Simulation summary

With r2SCAN+U, we obtain for Ni2Si(P2O7)2 (space group C2/c) (at 600 K) a frequency below which heat is carried (50%) of 66 cm-1 and a frequency below which heat is carried (90%) of 438 cm-1.

With PET-OMAD-S (machine-learned potential), we obtain for BaWN3 (space group C2/m) a formation energy of -0.74 eV/atom.

With PBEsol, we obtain for CuPb2As3 (space group Cc) (-1.5% biaxial strain in the (010) plane) a lowest optical phonon at the zone centre (negative if imaginary) of 28.90 cm⁻¹.

Calculations on Li2PbTiCl8 (space group P-1) with r2SCAN+rVV10 yield a nearest neighbours (Ti–Cl) of 2.31 Å, a nearest neighbours (Li–Cl) of 2.33 Å and a nearest neighbours (Pb–Cl) of 2.82 Å.

With DD-RSH-CAM, we obtain for a Va_N center in ScAlN2 (space group Pmc2_1) (at (0, 0.18, 0.56), Wyckoff 2a) a transition level above valence band (0/-1) of 3.58 eV, a transition level below conduction band (0/-1) of 1.11 eV, a transition level above valence band (-1/-2) of 4.69 eV and a transition level below conduction band (-1/-2) of 0.01 eV.

With r2SCAN, we obtain for KNbTeO6 (space group Ima2) a volume of 15.2 Å³/atom.

Calculations on Cs6Au2BrCl3 (space group C2/m) with r2SCAN+rVV10 yield a field gradient Vzz (Br) of 0.54 ×10²¹ V/m², a field gradient's asymmetry (Br) of 0.53, a quadrupole coupling size (Br) of 4.03 MHz and a highest NQR line (Br) of 2.11 MHz.

Calculations on ZrNi4P2 (space group P42/mnm) with r2SCAN yield an interband ε2 (0.5 eV) of 76, an interband ε2 (0.75 eV) of 57, an interband ε2 (1 eV) of 36, an interband ε2 (1.25 eV) of 26, an interband ε2 (1.5 eV) of 20 and an interband ε2 (2 eV) of 12.

With r2SCAN+rVV10 shifted to the HSE06 gap, we obtain for Zn4(P2Se6)3 (space group C2/m) a refractive index at long wavelengths of 2.57, an electronic permittivity of 6.63, a refractive index at 589 nm of 2.87, a birefringence at long wavelengths of 0.183, a birefringence at 589 nm of 0.260 and an onset of direct absorption at 1 per μm of 2.16 eV.

Calculations on GeSSe (space group P3m1) with rVV10 yield a density of states within about 0.2 eV of the Fermi level of 0.232 states/eV per atom, a shear modulus (Hill average) of 17.64 GPa, a Young's modulus (Hill average) of 45.98 GPa, an elastic constant C11 of 108.8 GPa, an elastic constant C12 of 44.91 GPa and an elastic constant C13 of 18.45 GPa.

With r2SCAN, we obtain for Y5FeAu2 (space group Pbam) an electrons per atom (filled shells, Y 4d) of 2.1, a band centre from the Fermi level (filled shells, Y 4d) of -1.62 eV, an electrons per atom (filled shells, Fe 3d) of 7.0, a band centre from the Fermi level (filled shells, Fe 3d) of -1.48 eV, an electrons per atom (filled shells, Au 5d) of 9.6 and a band centre from the Fermi level (filled shells, Au 5d) of -5.08 eV.

Calculations on CuAu-ordered Ga2AsP (space group P-4m2) with r2SCAN yield a shear modulus of 53 GPa and a Young's modulus of 130 GPa.

With r2SCAN+U, we obtain for the (210) face of CrAsO4 (chromium(III) arsenate) (space group Pnma) a surface energy of 1.22 J/m2.

With r2SCAN, we obtain for largely disordered Be3W on an amorphous Al2O3 substrate, with 2 interfacial O atoms per nm² (remark: a learned potential made the glass) a work function of the parted electrode of 4.519 eV and a unrelaxed work of separation of 3.231 J/m².

Calculations on CaAg2SnSSe3 (space group P1) with MACE-MPA-0 (machine-learned potential) yield a lowest optical phonon at the zone centre (negative if imaginary) of 22.41 cm⁻¹.

With r2SCAN, we obtain for Y3Mg3RhCuGa (space group P-6) a bulk modulus of 68 GPa.